| formula | space group | case | method | harmonic heat capacity at 298 K by r2SCAN [J/(mol K)] |
|---|---|---|---|---|
| Ta₃AsTe₃ | P6₃/m | element: Te | r2SCAN, harmonic, at constant volume | 167.3 |
| LiNi₂Si | Fm3̄m | element: Ni | r2SCAN, harmonic, at constant volume | 82.8 |